{"compound": "HfTiPd₂W₂", "space_group": "Imm2", "system": "+0.75% uniaxial strain along [010]", "method": "GGA-PBEsol", "remark": "without LO-TO splitting", "highest-frequency Γ mode without LO–TO splitting [cm^-1]": 293}